rev-vdW-DF2 predicts that a sheet of PtSeTe [P-3m1] (1 layer) has a computed band gap of 0.00 eV. MACE-MPA-0 (machine-learned potential) predicts that AgCuZn2 [R-3m] (remark: without LO-TO splitting) has a highest zone-center phonon of 198 cm-1. r2SCAN+rVV10 predicts that P42/mnm MgTa2O6(100) on P42/mnm SnO2(100) has a work of separation of 3.12 J/m², a shortest distance across of 1.99 Å and an interface dipole of -0.536 eV. As measured, Lu2Ti2O7 (Fd-3m) at ambient pressure has a density of 7290 kg/m³, or 7.29 g/cm³. As measured, Lu2Ti2O7 (cubic pyrochlore, Fd-3m) at ambient pressure has a = 10.019 Å. DFT (r2SCAN) predicts that pyrochlore Lu2Ti2O7 [Fd-3m] (at 6 GPa) has a lattice constant a of 9.910 Å, a density of 7.612 g/cm³, a mean distance to the nearest neighbour of 1.992 Å, a shortest distance from O to its first shell of neighbours of 1.935 Å, a longest distance from O to its first shell of neighbours of 2.146 Å and a change in volume of -2.657 %. DFT (r2SCAN) gives Sc6NiPt5 [Cmmm] an elastic constant (C44) of 52.8 GPa, an elastic constant (C55) of 54.8 GPa and an elastic constant (C66) of 34.0 GPa. r2SCAN+rVV10 predicts that Ni1 P1 Sr2 [R3m] has an electrons per atom (filled shells, Ni 3d) of 9.1, a band centre from the Fermi level (filled shells, Ni 3d) of -1.71 eV, an electrons per atom (filled shells, P 3p) of 4.5 and a band centre from the Fermi level (filled shells, P 3p) of -3.37 eV. PET-OMAD-S (machine-learned potential) predicts that Al6 As3 Ga1 P4 [R3m] has a bulk modulus of 76 GPa. DFT (r2SCAN) predicts that Bi1 Cs2 O8 P1 W1 [Ibca] has an electron mass (along a) of 1.3 m_e, an electron mass (along b) of 1.9 m_e and an electron mass (along c) of 14 m_e. Stillinger-Weber (force field) gives ordered Hg₀.₅Zn₀.₅Se [Cm] (at p = 1 GPa) a volume of 24.9 Å³/atom. DFT (r2SCAN) predicts that KBaIr [P-3m1] has a largest atomic moment of 0.48 μB, a magnetisation of 0.00 T, a size of the spin polarisation at Fermi level of 0.00 % and a lead of parallel spins over the best other order of -5 meV per magnetic atom. hybrid DFT (HSE06) gives Hf2 V1 W3 [P4/mmm] (in the Ta₂VW₃ lattice) a density of states within about 0.2 eV of the Fermi level of 1.029 states/eV per atom. hybrid DFT (HSE06) predicts that a randomly substituted solid solution of CdTe₀.₂₅₇S₀.₇₄₃ [F4̄3m] has a computed band gap with spin-orbit coupling of 1.59 eV, a computed gap bowing of 1.46 eV and a bowing with spin-orbit coupling of 1.76 eV. DFT (LDA) gives Cl6 Rb2 Re1 [Fm3̄m] (in the K₂ReCl₆ lattice) a magnetic moment of 0.33 μB/atom. r2SCAN+rVV10 predicts that C2 N2 Ni1 S2 [C2/m] has an energy above hull of 313 meV/atom, a cohesive energy of 5.05 eV/atom and a density of 2.66 g/cm³. r2SCAN+rVV10 predicts that Au1 Na1 Te3 U1 [Cmcm] has a magnetic moment of 0.00 μB/atom. DFT (r2SCAN) gives Cs4 O12 Pu3 Sr1 [Im3̄m] a volume of 17.3 Å³/atom. DFT (r2SCAN) predicts that La4RuZn [F-43m] (remark: metallic, and in good metals electrons carry most of the heat) has a bulk over shear modulus of 3.75, a longitudinal sound speed of 3.05 km/s, a transverse sound speed of 1.35 km/s, a mean sound speed of 1.53 km/s, a Debye temperature of 149 K and a minimum lattice thermal conductivity of 0.34 W/(m K). r2SCAN+U predicts that Al2 As4 Cu4 Ga2 Mg1 O20 [P1] has a plasma frequency of 0.18 eV, a rms Fermi velocity of 0.20 ×10⁵ m/s, a resistivity times mean free path of 348 ×10⁻¹⁶ Ω m², a lowest plasma frequency of 0.12 eV, a highest plasma frequency of 0.24 eV and a resistivity times mean free path along best axis of 209 ×10⁻¹⁶ Ω m². r2SCAN+U predicts that Hf1 O4 V1 [P2/c] (at a temperature of 600 K) has a frequency below which heat is carried in 100 nm grains (50%) of 94 cm-1 and a frequency below which heat is carried in 100 nm grains (90%) of 493 cm-1. DFT (r2SCAN) gives Mg1 Rh1 Si3 [Imm2] a resistivity times mean free path along worst axis of 24.9 ×10⁻¹⁶ Ω m². PBEsol+DMFT gives K2NiF4-type Sr₂CrO₄ a largest lasting moment of a d shell in the paramagnet of 1.804 μB, a largest instantaneous moment of a d shell of 2.300 μB and a mass enhancement of the quasiparticles of 3.455. hybrid DFT (HSE06) gives a Cu interstitial in valentinite (Sb₂O₃) a transition level above valence band (+2/+1) of 0.72 eV, a transition level below conduction band (+2/+1) of 2.47 eV, a transition level above valence band (+1/-1) of 2.74 eV and a transition level below conduction band (+1/-1) of 0.45 eV. r2SCAN+U shifted to the HSE06 gap gives Fe3TeO8 [P2] a computed onset above band gap of 0.10 eV, an onset of direct absorption at 10 per μm of 1.60 eV, a direct absorption at 589 nm of 22 per μm and an efficiency of an ideal solar cell 0.5 μm thick by direct absorption of 29.4 %. DFT (r2SCAN) predicts that Ni4 Sc5 Si6 [Immm] has a nearest neighbours (Ni–Si) of 2.30 Å and a nearest neighbours (Sc–Si) of 2.63 Å.